| compound | method | remark | work per unit area to separate the interface into two free surfaces [J/m2] |
|---|---|---|---|
| Fm-3m Al(100) on Fm-3m Rb2Se(111), fit 2 | r²SCAN+rVV10 | this method failed a lab check: work of separation | 0.254 |